Computed values

InSb₂S₄F [C2/m], (201̄) face, top layer S, then Sb
functional: r2SCAN+rVV10
surface energy per unit area: 0.35 J/m2

Bi2Sn3S6 [C2/m]
functional: r2SCAN + SOC
valence-band spin splitting: 0.00 meV
k-linear spin-splitting coefficient of the valence band: 0.00 eV Å
spin-splitting energy ΔE (CB): 0.00 meV
SOC-induced spin-splitting parameter α (conduction band): 0.00 eV Å

MgFeF₄ [Cmmm], (100) face, top layer F, then MgFeF₂
functional: r2SCAN+U
depth of empty surface states below the conduction band minimum: 1.01 eV
direction-averaged surface stress (tensile positive): 0.8 N/m

cubic Cu₃Au (100) on top of cubic MgIn₂S₄ (100)
functional: r2SCAN+rVV10 with HSE06 band edges
remark: this method failed a lab check: a barrier's change between two metals on one substrate
n-type Schottky barrier height: 0.388 eV
p-type Schottky barrier height: 2.34 eV

cubic Co (110) deposited on SiC (110) [F4̄3m]
functional: r2SCAN+rVV10
remark: this method failed a lab check: work of separation
separation work: 3.47 J/m2

CaIn₂S₃O [Cm]
functional: r2SCAN+D3(BJ)-ATM
⟨ε∞⟩: 5.253
static refractive index n(0) averaged over directions: 2.292

L10 MnAl
functional: r2SCAN+SOC
net magnetization: 1.36 μ_B/atom

Ca₆Pb₂N [Fm3̄m]
functional: r²SCAN
computed electronic band gap Eg with SOC included: 0.00 eV